Computed values

FeOI [P2/c, monoclinic] by rVV10 => cell volume per atom 20.6 Å³/atom
Ti₂AgLi₃Cs₄Te₈ [C2, monoclinic], biaxial ε∥ = +2%, (001) plane by GGA-PBEsol => cell volume per atom 35.7 Å³/atom
Rh₅V₄Nb [P4/mmm, tetragonal] by r²SCAN => cell volume per atom 13.9 Å³/atom
Pd₅Fe₃ [P4/mmm, tetragonal] by GGA-PBEsol => cell volume per atom 13.6 Å³/atom
Zn₉Y₃Si₂ [Immm, orthorhombic] by r²SCAN => cell volume per atom 17.3 Å³/atom
AgNi₇ [Fm3̄m, cubic] by r²SCAN-L => cell volume per atom 11.6 Å³/atom
TaAu4 [I4/mmm] by r²SCAN => cell volume per atom 17.5 Å³/atom
C₁₄H₁₂F₄At₂N₂ [P2₁/c, monoclinic] by r²SCAN+D3(BJ) => cell volume per atom 12.0 Å³/atom